DFT results

## RuY in P6_3/mmc
r²SCAN-L results
unit cell volume: 92.57 Å³
number of formula units Z: 2
volume per atom: 23.14 Å³

## Ta3NbAs4Se4 in Pm
DFT-PBEsol results
unit cell volume: 225.8 Å³
number of atoms in the cell: 12

## VNaN2 in Pna2_1
DFT-r2SCAN results
unit cell volume (16 atoms): 215.5 Å³
volume per atom: 13.47 Å³

## Be3Pd4Mg in P4/mmm
DFT-r2SCAN results
unit cell volume: 98.00 Å³
number of formula units Z: 1
volume per atom: 12.25 Å³

## RbCs2Br3 in P-3m1
DFT (LDA) results
unit cell volume (Z = 1): 245.5 Å³

## PbAgAsTe3 in P2_1/m
r²SCAN+rVV10 results
unit cell volume: 344.3 Å³
number of atoms in the cell: 12

## Al6Cu2IrPt in Cm
DFT-PBEsol results
unit cell volume: 302.7 Å³
number of formula units Z: 2

## TlCsClF2 in Imm2
r²SCAN+D3(BJ) results
unit cell volume: 509.5 Å³
number of formula units Z: 4

## TiO2 in P3221
PET-OMAD-S (machine-learned potential) results
unit cell volume: 176.4 Å³
number of formula units Z: 3
volume per atom: 19.60 Å³

## AuFeSr2P2 in P-6m2
DFT-r2SCAN results
remark: not the ground state; doubtful
unit cell volume: 135.5 Å³
number of atoms in the cell: 6
volume per atom: 22.58 Å³

## Heusler SnPd2Hf
BEEF-vdW results
unit cell volume (16 atoms): 291.8 Å³

## Re3NbS2Se6 in P-6m2
rev-vdW-DF2 results
unit cell volume (12 atoms): 239.8 Å³